First-principles data

r²SCAN gives PuAgZnAs2 (P3m1, no. 156) an energy above hull (E_hull) of 23 meV/atom, an E_coh per atom of 3.31 eV per atom, a ρ of 8.69 g/cm^3 and a SOC-corrected formation energy of -0.631 eV per atom. r²SCAN predicts that Cu4In3AlSe8 (P1, no. 1) has an energy above hull (E_hull) of 3 meV/atom, an E_coh per atom of 3.52 eV per atom and a ρ of 5.48 g/cm^3. r2SCAN+U+rVV10 gives Mg2VBr6 (P-31m) an energy above hull (E_hull) of 0.0 meV/atom and a ρ of 4.08 g/cm^3. r2SCAN+rVV10 gives Cs2CuICl6 (I4/mmm, no. 139) an energy above hull (E_hull) of 32 meV/atom, an E_coh per atom of 2.82 eV per atom, a ρ of 3.59 g/cm^3 and a SOC-corrected formation energy of -1.319 eV per atom. r2SCAN+U predicts that La3LuCu2O8 (P4mm, no. 99) has an energy above hull (E_hull) of 37 meV/atom and a ρ of 7.33 g/cm^3. r²SCAN gives Sc2Se3 (Fddd, no. 70) an energy above hull (E_hull) of 0.0 meV/atom, an E_coh per atom of 5.10 eV per atom and a ρ of 4.48 g/cm^3. In experiments on it, the cohesive energy is 4.91 eV per atom (heats of formation) and the density is 4.55 g/cm³ (Sc2S3 type, orthorhombic, 298 K). r²SCAN predicts that Na3Nd(BO3)2 (P21/c, no. 14) (remark: 4f levels left out) has an energy above hull (E_hull) of 0.0 meV/atom and a ρ of 3.74 g/cm^3. As measured, it has a density of 3.7 g/cm³ (monoclinic, single crystal). r²SCAN predicts that ThCoBi (F-43m) has an energy above hull (E_hull) of 61 meV/atom, an E_coh per atom of 4.76 eV per atom, a ρ of 11.56 g/cm^3 and a SOC-corrected formation energy of -0.413 eV per atom. r2SCAN+rVV10 predicts that K2Ag2TiS4 (P42/mcm, no. 132) has an energy above hull (E_hull) of 0.0 meV/atom, an E_coh per atom of 3.95 eV per atom and a ρ of 3.53 g/cm^3. r2SCAN+rVV10 gives ZrSe2Cl12 (Fdd2, no. 43) an energy above hull (E_hull) of 0.0 meV/atom, an E_coh per atom of 2.89 eV per atom and a ρ of 2.83 g/cm^3. r2SCAN+rVV10 predicts that C17H15NO (P-1, no. 2) has an energy above hull (E_hull) of 156 meV/atom, an E_coh per atom of 5.19 eV per atom and a ρ of 1.36 g/cm^3. r2SCAN+rVV10 gives C14Cl10 (P-1, no. 2) an energy above hull (E_hull) of 159 meV/atom, an E_coh per atom of 5.05 eV per atom and a ρ of 2.17 g/cm^3.